With r2SCAN meta-GGA, we obtain for monoclinic Ta₅₅Sb₈Se₁₀ (No. 5) a conventional cell volume of 2929 Å³, a number of formula units Z of 2 and a volume per atom of 20.06 Å³. With r2SCAN meta-GGA, we obtain for hexagonal Cu₃GaO₃ (No. 194) a conventional cell volume (Z = 2) of 158.6 Å³. With r2SCAN meta-GGA, we obtain for orthorhombic YGe₃ (No. 63) a volume of the conventional unit cell (16 atoms) of 331.2 Å³. Calculations on CsRbCa2AsSb (P4mm) with vdW-DF2 yield a cell volume of 248.2 Å³ and a number of formula units Z of 1. Calculations on tetragonal CaCu₂SiSe₄ (No. 121) with r2SCAN+rVV10 yield a cell volume of 361.8 Å³, a number of formula units Z of 2 and a volume per atom of 22.62 Å³. Calculations on LaRu3Si2 (P6/mmm) with PET-MAD-S 1.6 (machine-learned potential) yield a cell volume of 100.0 Å³ and a number of atoms in the cell of 6. With r2SCAN meta-GGA, we obtain for rhombohedral Rh₃InSnTe₂ (No. 166) a cell volume V (hexagonal axes, 21 atoms) of 432.0 Å³. Calculations on AlSiCN (P3m1) with DFT (PBEsol) yield a conventional cell volume of 41.68 Å³ and a number of atoms in the cell of 4. With rev-vdW-DF2, we obtain for monoclinic LiP₂VSe₆ (No. 5) a unit cell volume of 452.6 Å³ and a number of formula units Z of 2. Calculations on monoclinic Li₂TeI₄Br₂ (No. 5) with rVV10 yield a cell volume V of 593.0 Å³, a number of atoms in the cell of 18 and a volume per atom of 32.94 Å³. With DFT (PBEsol), we obtain for PtSbSe (Pmn21) a cell volume (6 atoms) of 132.5 Å³ and a volume per atom of 22.08 Å³. With r2SCAN meta-GGA, we obtain for TaNbN2 (Pmmn) a volume of the unit cell of 85.77 Å³ and a number of formula units Z of 2. With r2SCAN+U, we obtain for orthorhombic Na₂CuVF₇ (No. 62) a volume of the conventional unit cell (Z = 4) of 550.0 Å³. With r2SCAN meta-GGA, we obtain for rhombohedral LaMn₆GaSn₅ (No. 160) a volume of the unit cell (hexagonal axes) of 799.9 Å³ and a number of atoms in the cell of 39. Calculations on tetragonal ZnZrN₂ (No. 141) with r2SCAN meta-GGA yield a cell volume of 185.8 Å³, a number of atoms in the cell of 16 and a volume per atom of 11.61 Å³. Calculations on tetragonal Zr₂Ag₂Al (No. 139) with r2SCAN meta-GGA yield a volume of the conventional unit cell of 189.8 Å³ and a number of formula units Z of 2.